Calculated properties

AlY2ScN4 (R-3m) by LDA => conventional cell volume (hexagonal axes, 24 atoms) 283.0 Å³
RbKSe3 (Cm) by PBEsol => conventional cell volume (Z = 4) 612.0 Å³
BiInSb (P6_3/mmc) by LDA => conventional cell volume (6 atoms) 168.6 Å³
Li11Sb2N7 (P1) by r2SCAN+rVV10 => conventional cell volume 205.4 Å³, number of formula units Z 1
OsRu2W (Pmmn) by r2SCAN => conventional cell volume (Z = 2) 113.5 Å³, volume per atom 14.19 Å³
Al5GaP6 (P3m1) by PET-OMAD-S (machine-learned potential) => conventional cell volume 244.9 Å³, number of formula units Z 1, volume per atom 20.41 Å³
Li2Zn (P6/mmm) by PBEsol => conventional cell volume (3 atoms) 44.28 Å³, volume per atom 14.76 Å³
K3CsS4 (P-3m1) by r2SCAN+rVV10 => conventional cell volume 256.0 Å³, number of formula units Z 1, volume per atom 32.00 Å³
L12 trinickel silicide by SG4 => conventional cell volume (4 atoms) 41.53 Å³, volume per atom 10.38 Å³
B2 ruthenium aluminide (Pm-3m) by PBEsol => conventional cell volume 26.36 Å³, number of formula units Z 1
Zr2O6Te (P2_1) by r2SCAN => conventional cell volume (Z = 2) 235.1 Å³
BaZn2Sb (P4mm) by SCAN+rVV10 => conventional cell volume 113.2 Å³, number of formula units Z 1, volume per atom 28.30 Å³
KCO2H (Cmcm) by MACE-MPA-0+D3(BJ) (machine-learned potential) => conventional cell volume 288.6 Å³, number of atoms in the cell 20
TlCs2IO6 (Fm-3m) by r2SCAN+rVV10 => conventional cell volume (Z = 4) 620.0 Å³, volume per atom 15.50 Å³
W3HfNiO12 (R-3) by r2SCANh => conventional cell volume (hexagonal axes, Z = 6) 1872 Å³, volume per atom 18.35 Å³
Au4Mg5Ge (P4/mmm) by r2SCAN => conventional cell volume 177.9 Å³, number of atoms in the cell 10, volume per atom 17.79 Å³
HfZn2Cl8 (C2/m) by r2SCAN+rVV10 => conventional cell volume (Z = 2) 574.4 Å³, volume per atom 26.11 Å³
SnSr2P2 (Cmc2_1) by r2SCAN => conventional cell volume (Z = 4) 553.9 Å³, volume per atom 27.70 Å³
Zn8S5Se3 (P3m1) by r2SCAN => conventional cell volume 331.3 Å³, number of formula units Z 1
CuMgCaS3 (P-6) by PBE => conventional cell volume 126.1 Å³, number of atoms in the cell 6, volume per atom 21.02 Å³
α-cadmium diphosphide by HSE06 => conventional cell volume 281.1 Å³, number of formula units Z 4
strontium disilicide (P4_132) by r2SCAN => conventional cell volume 280.2 Å³, number of formula units Z 4
PbY3C (Pm-3m) by revPBE => conventional cell volume 120.6 Å³, number of formula units Z 1, volume per atom 24.12 Å³
CdPbSe2 (Cm) by r2SCAN+rVV10 => conventional cell volume 218.2 Å³, number of atoms in the cell 8, volume per atom 27.27 Å³
AlB2-type Ga2Ca (P6/mmm) by r2SCAN => conventional cell volume (3 atoms) 68.46 Å³
SbAsO3 (P21/c) by r2SCAN => conventional cell volume 362.0 Å³, number of atoms in the cell 20, volume per atom 18.10 Å³
CuAuNiSn2 (P3m1) by AM05 => conventional cell volume 86.40 Å³, number of atoms in the cell 5, volume per atom 17.28 Å³
Al3GaO6 (P-1) by HSE06 => conventional cell volume (20 atoms) 191.8 Å³, volume per atom 9.590 Å³
Cu3AsSeS3 (R3m) by HSE12 => conventional cell volume (hexagonal axes, 24 atoms) 459.5 Å³
HfZrS2Te2 (P2/m) by MACE-MPA-0+D3(BJ) (machine-learned potential) => conventional cell volume (6 atoms) 153.3 Å³
Ga3CuAs2Te2 (P-4m2) by r2SCANh => conventional cell volume 198.6 Å³, number of formula units Z 1
wolframite-type magnesium molybdate by BLYP => conventional cell volume (12 atoms) 139.8 Å³